DFT results

* Y$_{6}$CS$_{2}$ (C2/m): r²SCAN+rVV10 unit-cell volume 448.6 Å³, number of atoms in the cell 18